Calculated properties

According to r2SCAN+rVV10, triclinic C44H28 (P-1, no. 2) has an average Bader volume per C atom of 10.8 Å3 and an average Bader volume per H atom of 6.7 Å3. According to PET-OMat-S (machine-learned potential), Fe6InSi (R-3m) has a lowest optical phonon frequency at Γ (imaginary shown as negative) of 112.4 cm⁻¹. At the r²SCAN level, Ba3SrSn2 (Ibam) shows a bulk modulus K of 20 GPa. According to r²SCAN, tetragonal Ti3PdZn2 (P4mm, no. 99) has a shear elastic modulus of 61.2 GPa, a modulus of elasticity in tension of 160 GPa, a Poisson ratio of 0.31, a crystallographic density Dx of 6.83 g/cm³, a B of 137 GPa and a universal elastic anisotropy index of 2.4. According to DD-r2SCANH, molybdenum replacing zinc (Mo_Zn) in LiNbO3-type zinc metatitanate (1 in 8) has a calculated largest eigenvalue gap in the neighborhood of the Fermi level of 2.109 eV, a calculated E_LUMO − E_HOMO of 1.860 eV and a total spin moment per cell of 2 μ_B. In experiments on undoped ZnTiO3 (R-3), the band gap is 3.06 eV. According to r2SCAN+rVV10, orthorhombic C8H20N2O2Sn (Aea2, no. 41) has a NN H–C separation of 1.09 angstrom, a NN C–O separation of 1.39 angstrom, a NN N–C separation of 1.46 angstrom and a NN Sn–O separation of 2.08 angstrom. According to r²SCAN, tetragonal NbMnSb (P4/nmm, no. 129) has a formation energy ΔEcp relative to the most competing phases of 18 meV/atom and a total DOS at the Fermi energy of 0.33 per eV per atom. According to r²SCAN, rhombohedral Eu2Mn5Al12 (R-3m, no. 166) (remark: metallic, and in good metals electrons carry most of the heat) has a K/G of 1.33, a longitudinal sound velocity of 5.90 km/s, a shear sound velocity of 3.62 km/s, a vm of 3.99 km/s, a characteristic Debye temperature Θ of 463 K and a minimum lattice thermal conductivity of 1.1 W m-1 K-1. According to r²SCAN, LaYAg2As4 (P4mm) has an EFG Vzz (Ag) of -0.54 ×10²¹ V/m² and a (Vxx − Vyy)/Vzz at the Ag site of 0.48. At the r2SCAN shifted to the HSE06 gap level, rhombohedral BiCu3Se3 (R-3, no. 148) shows a calculated offset of the absorption onset above the band gap of 0.12 eV, a threshold energy for direct absorption of 10 per micrometer of 1.58 eV, an α_dir(589 nm) of 62 per μm and an ideal solar conversion efficiency of a 0.5 micron thick PV cell without phonon-assisted absorption of 30.0 %. At the rVV10 level, a two-dimensional crystal of rhombohedral scandium bromide (ScBr3) (R-3, no. 148) (1 layer) shows an energy of cleavage of 0.24 J/m2. At the r2SCAN+rVV10 level, monoclinic Th2IrI2 (C2/m, no. 12) shows an interband contribution to ε2 at 3 eV of 7.5 and an interband contribution to ε2 at 5 eV of 8.9. At the r2SCAN + SOC level, electrons as charge carriers in orthorhombic cesium telluride (Cs2Te) (Pnma, no. 62) shows a peak thermoelectric power factor per relaxation time at 300 K for a thermopower magnitude of 100 μV/K or more of 2.3 ×10¹⁰ W/(m K² s), a peak thermoelectric power factor per relaxation time at 600 K for a thermopower magnitude of 100 μV/K or more of 6.5 ×10¹⁰ W/(m K² s) and a peak thermoelectric power factor per relaxation time at 900 K for a thermopower magnitude of 100 μV/K or more of 17 ×10¹⁰ W/(m K² s). According to PBEsol, hexagonal Y3CuPd2In3 (P-6, no. 174) has a DOS near EF (about ±0.4 eV) of 0.613 states/eV per atom, an ω_max(Γ) of the simulation cell of 176.1 cm⁻¹ and a mixing energy relative to YCuIn and YPdIn in the P-62m structure of 6.607 meV/atom. At the r²SCAN level, cubic Li6CrH8 (Fm-3m, no. 225) shows a critical strain at the ideal tensile strength of 32 % and an ideal tensile strength along ⟨100⟩ of 5.46 GPa. At the r2SCAN+U level, KCa2CeBr8 (P2/m) shows a conduction-band effective mass at 3° from [10−1] of 30 m0.